Computed values

DFT (r2SCAN) gives CSi₇ [P4̄3m] a specific heat at 300 K of 0.727 J/(g K). r2SCAN+rVV10 predicts that a Hg₂SSe₃Zn₂(010) slab [Pc] has a surface ionization energy of 5.76 eV. DFT (r2SCAN) predicts that As₂CaPd₂ [P4/nmm] has an interband ε2 (0.5 eV) of 70, an interband ε2 (0.75 eV) of 55, an interband ε2 (1 eV) of 34, an interband ε2 (1.25 eV) of 30, an interband ε2 (1.5 eV) of 21 and an interband ε2 (2 eV) of 8.8. DFT (r2SCAN) gives CuInMg₂S₄ [I4̄2m] a percent change of axes for 1 percent of volume (a) of 0.34 and a percent change of axes for 1 percent of volume (c) of 0.33. r2SCAN+rVV10 predicts that INTh [P4/nmm] has a field gradient Vzz (Th) of 35.6 ×10²¹ V/m², a field gradient's asymmetry (Th) of 0.00, a quadrupole coupling size (Th) of 2678 MHz, a highest NQR line (Th) of 803 MHz, a field gradient Vzz (N) of 0.71 ×10²¹ V/m² and a field gradient's asymmetry (N) of 0.00. r2SCAN+rVV10 gives MgSr₃Te₈Y₃ [R3̄m] a reflectance (450 nm) of 30 %, a reflectance (550 nm) of 22 %, a reflectance (633 nm) of 20 % and a reflectance (650 nm) of 20 %. DFT (r2SCAN) predicts that BaCaMg₂Ni [P4/mmm] has a width of hyperbolic range of 0.00 eV and a mean interband ε2 from 800 to 2500 nm of 18. DFT (r2SCAN) gives CuIn₃Ti₁₂ [P4/mmm] a formation energy of -0.13 eV/atom. DFT (r2SCAN) gives CrMnV₂ [Fm3̄m] a calculated band gap of 0.00 eV. DFT (r2SCAN) gives Ce₄Pt₃Ru [Pmm2] a net spin moment (with spin-orbit coupling) of 2.63 μB per formula unit. DFT-PBEsol gives Ca₂ClP [R3̄m] a hole mass (harmonic mean over directions) of 0.692 m_e, a shear modulus (Hill average) of 23.74 GPa, a Young's modulus (Hill average) of 59.19 GPa, an elastic constant C11 of 81.03 GPa and an elastic constant C12 of 25.22 GPa. r2SCAN+U gives CsBa2Cr2F11 [I4/mmm] an energy above hull of 0.0 meV/atom and a density of 4.34 g/cm³.